{"compound": "Ti2Ni2SnSb", "space_group": "I-42d", "system": "at 300 K", "method": "DFT (r2SCAN)", "frequency at 50% cumulative lattice thermal conductivity [cm^-1]": 71, "frequency at 90% cumulative lattice thermal conductivity [cm^-1]": 131}
{"compound": "Ruddlesden-Popper Sr3Fe2O6", "system": "at 600 K", "method": "r2SCAN+U", "frequency at 50% cumulative lattice thermal conductivity [cm^-1]": 75, "frequency at 90% cumulative lattice thermal conductivity [cm^-1]": 353}
{"compound": "Nb4Co5Bi5", "space_group": "I-4", "system": "at 600 K", "method": "DFT (r2SCAN)", "frequency at 50% cumulative lattice thermal conductivity [cm^-1]": 44, "frequency at 90% cumulative lattice thermal conductivity [cm^-1]": 99}
{"compound": "NaGe2VO6", "space_group": "C2/c", "system": "at 600 K", "method": "r2SCAN+U", "frequency at 50% cumulative lattice thermal conductivity [cm^-1]": 72, "frequency at 90% cumulative lattice thermal conductivity [cm^-1]": 239}
{"compound": "potassium tetrafluoromanganate(III) (KMnF4)", "space_group": "P21/c", "system": "at 300 K", "method": "r2SCAN+U", "frequency at 50% cumulative lattice thermal conductivity [cm^-1]": 61, "frequency at 90% cumulative lattice thermal conductivity [cm^-1]": 521}
{"compound": "BiFe2InO6", "space_group": "R3", "system": "at 600 K", "method": "r2SCAN+U", "frequency at 50% cumulative lattice thermal conductivity [cm^-1]": 44, "frequency at 90% cumulative lattice thermal conductivity [cm^-1]": 188}
{"compound": "Ga4As3N", "space_group": "P-43m", "system": "at 300 K", "method": "DFT (r2SCAN)", "frequency at 50% cumulative lattice thermal conductivity [cm^-1]": 56, "frequency at 90% cumulative lattice thermal conductivity [cm^-1]": 113}
{"compound": "Tb4N2Se3", "space_group": "C2/m", "system": "at 600 K", "method": "DFT (r2SCAN)", "frequency at 50% cumulative lattice thermal conductivity [cm^-1]": 49, "frequency at 90% cumulative lattice thermal conductivity [cm^-1]": 174}
{"compound": "ordered CuGaSe0.5S1.5", "space_group": "C2", "system": "at 300 K", "method": "DFT (r2SCAN)", "frequency at 50% cumulative lattice thermal conductivity [cm^-1]": 36, "frequency at 90% cumulative lattice thermal conductivity [cm^-1]": 65}
{"compound": "Cd5TeS4", "space_group": "I-4m2", "system": "at 300 K", "method": "r2SCAN+rVV10", "frequency at 50% cumulative lattice thermal conductivity [cm^-1]": 34, "frequency at 90% cumulative lattice thermal conductivity [cm^-1]": 92}
{"compound": "D019 MoCo3", "system": "at 600 K", "method": "DFT (r2SCAN)", "frequency at 50% cumulative lattice thermal conductivity [cm^-1]": 155, "frequency at 90% cumulative lattice thermal conductivity [cm^-1]": 226}
{"compound": "Ca2TaWO6", "space_group": "R3", "system": "at 300 K", "method": "r2SCAN+U", "frequency at 50% cumulative lattice thermal conductivity [cm^-1]": 60, "frequency at 90% cumulative lattice thermal conductivity [cm^-1]": 278}
{"compound": "CaV4O9", "space_group": "P4/n", "system": "at 300 K", "method": "r2SCAN+U", "frequency at 50% cumulative lattice thermal conductivity [cm^-1]": 66, "frequency at 90% cumulative lattice thermal conductivity [cm^-1]": 251}
{"compound": "Gd3GaO6", "space_group": "Cmc21", "system": "at 300 K", "method": "DFT (r2SCAN)", "frequency at 50% cumulative lattice thermal conductivity [cm^-1]": 51, "frequency at 90% cumulative lattice thermal conductivity [cm^-1]": 135}
{"compound": "magnesium telluride (MgTe)", "space_group": "R-3m", "system": "at 600 K", "method": "r2SCAN+rVV10", "frequency at 50% cumulative lattice thermal conductivity [cm^-1]": 33, "frequency at 90% cumulative lattice thermal conductivity [cm^-1]": 75}
{"compound": "MnRh2Se4", "space_group": "Fd-3m", "system": "at 300 K", "method": "DFT (r2SCAN)", "frequency at 50% cumulative lattice thermal conductivity [cm^-1]": 46, "frequency at 90% cumulative lattice thermal conductivity [cm^-1]": 126}